DFT results

Q: What does DFT (r2SCAN) give for Sc$_3$TiIn$_4$ (space group P4/mmm)?
A: The volume-normalized absorption cross section of a small nanosphere in water (400–700 nm) is 15 μm²/μm³ and the volume-normalized absorption cross section of a small nanosphere in water (700–1350 nm) is 6.8 μm²/μm³.

Q: What does r²SCAN+rVV10 with HSE06 band edges give for perovskite YCrO$_3$(100) on a cubic CdSe(110) substrate?
A: The valence band discontinuity ΔE$_v$ (positive if higher in YCrO$_3$) is -0.92 eV and the conduction band discontinuity ΔE$_c$ (positive if higher in YCrO$_3$) is 2.12 eV.

Task: estimate the DFT (r2SCAN) result for MgPtF$_6$ (space group R$\bar{3}$) (T/K = 600).
Answer: a-axis κ$_{ph}$ within one 100 nm crystallite 3.5 W/m·K, phonon thermal conductivity in the b direction inside one 100 nm grain 3.5 W/m·K and c-axis κ$_{ph}$ within one 100 nm crystallite 4.8 W/m·K

Q: What does PBEsol+DMFT give for S-site O (O$_{S}$) (6-fold site) in Nb$_6$SnS$_8$ (space group P$\bar{3}$) (sublattice concentration 1/16)?
A: The maximum dynamically screened moment of a d shell in the paramagnetic state is 0.101 μ_B and the largest instantaneous d-electron local moment is 1.650 μ_B.

Task: estimate the DFT (r2SCAN) result for a (110) slab of WCr$_3$ (space group Fm$\bar{3}$m) (film thickness 4.1 Å).
Answer: vacuum work function 4.7 eV

Task: estimate the r²SCAN+rVV10 result for KPb2Cl6 (space group P42/mnm).
Answer: reflectivity at 450 nm 9 %, reflectivity at 550 nm 10 %, reflectivity at 633 nm 11 % and reflectivity at 650 nm 11 %

Q: What does DFT (r2SCAN) give for Sc$_2$MoAg (space group P4/mmm)?
A: The interband contribution to ε$_2$ at 0.5 eV is 94, the interband contribution to ε$_2$ at 0.75 eV is 60, the interband contribution to ε$_2$ at 1 eV is 30, the interband contribution to ε$_2$ at 1.25 eV is 17, the interband contribution to ε$_2$ at 1.5 eV is 15 and the interband contribution to ε$_2$ at 2 eV is 17.

Q: What does DFT (r2SCAN) give for K$_3$TlF$_4$ (space group I4/mmm)?
A: The theoretical min. direct gap is 4.65 eV and the theoretical E$_g$^SOC is 3.91 eV.

Q: What does DFT (r2SCAN) give for Hf4RhN2 (space group Cmcm)?
A: The Hf 5d electron count per atom (filled states) is 2.7, the band center ε_5d − E$_F$ of occupied Hf states is -2.95 eV, the Rh 4d electron count per atom (filled states) is 8.2, the band center ε_4d − E$_F$ of occupied Rh states is -3.34 eV, the N 2p electron count per atom (filled states) is 4.1 and the band center ε_2p − E$_F$ of occupied N states is -5.26 eV.

Task: estimate the DFT (PBEsol) result for Ni$_3$Pt$_5$Si$_4$ (space group I$\bar{4}$2m) (I$\bar{4}$2m configuration, 42% heteroatomic pairs).
Answer: ΔE$_f$ -0.6 eV atom⁻¹

Q: What does DFT (r2SCAN) give for Ra$_3$YbNb$_2$O$_9$ (space group P$\bar{3}$m1)?
A: The magnetization M is 0.0 μ_B/atom.

Q: What does DFT (r2SCAN) give for Sr$_2$ZnPBi (space group Cmc2$_1$) (at 8 gigapascals)?
A: The unit cell dimension a is 4.294 Å, the unit-cell edge length b is 15.50 Å, the c-axis lattice parameter is 7.572 Å, the density ρ is 6.334 g/cm^3, the average nearest-neighbour interatomic distance is 2.691 Å and the minimum distance from Bi to its nearest neighbors is 2.903 Å.

Task: estimate the DFT (r2SCAN) result for half-Heusler MgPtSb.
Answer: average Bader volume per Mg atom 6.0 Å^3, average Bader volume per Pt atom 29.6 Å^3 and average Bader volume per Sb atom 26.7 Å^3

Q: What does HSE06 + SOC give for Zn0.25Mg0.75S0.4375Te0.5625/ZnSe0.1875Te0.8125 on ZnTe(001)?
A: The conduction band discontinuity ΔE$_c$ (positive if higher in ZnSe$_{0.1875}$Te$_{0.8125}$) is -0.0324 eV, the valence band discontinuity ΔE$_v$ (positive if higher in Zn$_{0.25}$Mg$_{0.75}$S$_{0.4375}$Te$_{0.5625}$) is -0.728 eV, the theoretical bandgap of Zn$_{0.25}$Mg$_{0.75}$S$_{0.4375}$Te$_{0.5625}$ is 2.54 eV and the theoretical bandgap of ZnSe$_{0.1875}$Te$_{0.8125}$ is 1.78 eV.

Task: estimate the r²SCAN+rVV10 result for KSrBi (space group Pnma).
Answer: energy offset between the first and second valence bands 0.00 eV

Task: estimate the DFT (r2SCAN) result for Sr3Al3Ge2SbO14 (space group P321).
Answer: high-frequency edge of the phonon DOS 894 cm-1, highest zone-centre LO frequency 886 cm-1, average phonon frequency ⟨ω⟩ 400 cm-1, Debye temp. (from avg. phonon frequency) 767 K, widest phononic band gap 79 cm-1 and energy of zero-point lattice vibrations 74.4 meV per atom

Q: What does r²SCAN+U give for Ca$_2$MnAsO$_6$ (space group P2$_1$/m)?
A: The V$_{zz}$(Mn) is 1.36 ×10²¹ V/m², the asymmetry parameter of the electric field gradient at Mn is 0.96, the Mn quadrupolar coupling constant C$_Q$ (absolute value) is 10.8 MHz, the highest nuclear quadrupole resonance frequency of manganese is 2.88 MHz, the V$_{zz}$(As) is -10.8 ×10²¹ V/m² and the asymmetry parameter of the electric field gradient at As is 0.95.

Q: What does DFT (r2SCAN) give for FeCo$_4$Pt (space group P6/mmm)?
A: The theoretical band gap is 0.0 eV.

Task: estimate the r²SCAN+U result for SrNiPuO$_6$ (space group C2/c) (T/K = 300).
Answer: lattice thermal conductivity (k$_L$) 4.6 W/m·K, isotope-pure lattice thermal conductivity (LTC) 4.6 W/m·K, κ$_L$ at 100 nm grain size 3.2 W/m·K, phonon thermal diffusivity 2.0 mm²/s, isochoric heat capacity Cv 2.31 MJ/(m³ K) and heat-capacity-weighted phonon–phonon linewidth in per cent of frequency 1.8

Q: What does hybrid DFT (HSE06) give for the H–vacancy complex (H$_{i}$–V$_{Hf}$) in hafnium dioxide (HfO$_2$) (space group Pca2$_1$) (remark: the host may rearrange around v_Hf–H_i(+2); a lower state of v_Hf–H_i(+2) may be missing; shallow levels aren't counted)?
A: The highest charge state in which the defect is stable is 2 e.

Task: estimate the DFT (r2SCAN) result for a (11$\bar{1}$) slab of SnTe$_5$ (space group P2/m).
Answer: vacuum work function 4.9 eV

Q: What does HISS give for a (010) slab of trilithium niobate (Li$_3$NbO$_4$) (space group Pmn2$_1$) (film thickness 11.2 Å)?
A: The theoretical minimum vertical band gap is 7.373 eV.

Task: estimate the HSE06 + SOC result for conduction-band electrons in Sr$_3$CaSe$_4$ (space group Cmmm).
Answer: (S²σ/τ)_max at T = 300 K 10 ×10¹⁰ W/(m K² s), (S²σ/τ)_max at T = 600 K 28 ×10¹⁰ W/(m K² s) and (S²σ/τ)_max at T = 900 K 51 ×10¹⁰ W/(m K² s)

Q: What does DFT (LDA) give for Cd6S2Se3Te (space group Cm) (-0.8% biaxial strain in the (001) plane)?
A: The V/N is 27 A^3/atom.

Task: estimate the hybrid DFT (HSE06) result for the Be–Be complex (Be$_{Ga}$–Be$_{Ga}$) in monoclinic gallia (remark: the host may rearrange around Be_Ga–Be_Ga(+2)).
Answer: total magnetic moment in charge state +2 2 μ_B

Q: What does DFT (r2SCAN) give for the (001) surface of LaB2C2 (space group P4/mbm) (ending in half a plane of La over B2C2)?
A: The vacuum work function is 2.5 eV.

Task: estimate the DFT (r2SCAN) result for V$_6$Mo$_5$Sn (space group Immm).
Answer: ⟨q$_{Bader}$⟩(V) 0.66 e, ⟨q$_{Bader}$⟩(Mo) -0.63 e and ⟨q$_{Bader}$⟩(Sn) -0.78 e

Task: estimate the DFT (r2SCAN) result for Ba$_4$PtAs (space group I4/mcm).
Answer: magnetization M 0.1 μ_B/atom

Task: estimate the DFT (r2SCAN) result for Y2AgGa2 (space group P4/mbm).
Answer: nearest-neighbour spacing d(Ga–Ga) 2.62 Å, Ag–Ga nearest-neighbor distance 2.76 Å and Y–Ga nearest-neighbor distance 2.96 Å

Task: estimate the DFT (r2SCAN) result for Ce2Rh2Tl (space group P4/mbm).
Answer: V$_{zz}$(Rh) 9.80 ×10²¹ V/m², asymmetry parameter of the electric field gradient at Rh 0.88, V$_{zz}$(Tl) 18.9 ×10²¹ V/m² and asymmetry parameter of the electric field gradient at Tl 0.00

Task: estimate the r²SCAN + SOC result for Ca$_3$BiP (space group Pnma) (remark: The undoped crystal's own electrons and holes change the coefficient by 10 μV/K or more up to 10¹⁸ per cm³ at 900 K, and the second set's often at heavier doping and lower temperature too. Those values hang on the gap, and on giving electrons and holes the same relaxation time. r2SCAN usually makes a gap too narrow).
Answer: 600 K thermoelectric power (TEP) without doping -109 μV K⁻¹ and 900 K thermoelectric power (TEP) without doping -117 μV K⁻¹

Task: estimate the EAM (force field) result for Pd$_5$Ag (space group C2/m) ((001) in-plane biaxial strain of +2%).
Answer: V/N 15 A^3/atom